Simulation summary

Formula; Space group; Theory; Result
Tl2GeS3; P-1; r2SCAN+rVV10; compression modulus 22 GPa
SrAg2TiF8; P2/m; DFT-r2SCAN; "C44 13.5 GPa; C55 14.2 GPa; C66 18.3 GPa; C15 -8.2 GPa; C25 -3.9 GPa; C35 -11.6 GPa"